First-principles data

r2SCAN + SOC predicts that LaRhTe [No. 216] has a r2SCAN+SOC band gap of 0.86 eV. DFT-r2SCAN predicts that CdZnSnO4 [No. 51] (remark: doubtful) has a directionally averaged hole effective mass (harmonic mean) of 3.095 mₑ. HSE06 + SOC gives holes in CsBe2(BO3)F2 [No. 155] a S (300 K, doping 1e+18 cm⁻³) of 711 μV K⁻¹, a S (300 K, doping 1e+19 cm⁻³) of 513 μV K⁻¹, a S (300 K, doping 1e+20 cm⁻³) of 316 μV K⁻¹ and a S (300 K, doping 1e+21 cm⁻³) of 126 μV K⁻¹. DFT-HSE06 gives CsTbZnO3 [No. 63] (remark: 4f levels left out) a calculated band gap of 4.52 eV.